silver indium aluminum telluride (AgInAl4Te8) (C2, No. 5) by r²SCAN and r²SCAN+rVV10 => max. polar LO freq. 354 cm-1
Ag2CdSnS4 (Pmn21) by r²SCAN and r²SCAN+rVV10 => max. polar LO freq. 366 cm-1
SmTiO3Cl (C2/m, No. 12) by DFT (r2SCAN) => max. polar LO freq. 807 cm-1